DFT results

BaMg9Ag3 (space group C2/m) by r²SCAN -> Fermi-level density of states 0.47 per eV per atom
orthorhombic Sn7Ni2Y3 (space group No. 65) by r²SCAN -> Fermi-level density of states 0.30 per eV per atom
hexagonal Rh7Mg4La23 (space group No. 186) by r²SCAN -> Fermi-level density of states 1.02 per eV per atom
tetragonal ZnIr5Hf4 (space group No. 123) by r²SCAN -> Fermi-level density of states 0.52 per eV per atom